At the WC level, Mg2TiAl in P4/mmm, No. 123 shows a unit cell volume of 72.40 Å³, a number of atoms in the cell of 4 and a volume per atom of 18.10 Å³.

According to HSE06+D3, C9H8ClNO3 in P-1, No. 2 has a unit cell volume of 471.2 Å³ and a number of formula units Z of 2.

According to MACE-MPA-0 (machine-learned potential), CuAuCdGeS3Te in P1 has a unit cell volume of 192.2 Å³ and a number of formula units Z of 1.

According to HISS, Ag2Fe2SeTe3 in C2 (remark: not the ground state) has a unit cell volume (16 atoms) of 465.8 Å³.

According to DFT-r2SCAN, HfIn2 in P4/mmm, No. 123 has a unit cell volume (Z = 1) of 70.37 Å³.

According to DFT-PBEsol, CoW3 in Fm-3m has a unit cell volume of 232.2 Å³ and a number of formula units Z of 4.

According to DFT-r2SCAN, Pd3SnO8 in Pmn21, No. 31 has a unit cell volume (24 atoms) of 260.9 Å³.

At the DFT (LDA) level, CaAlNi4 in F-43m, No. 216 shows a unit cell volume (Z = 4) of 304.1 Å³.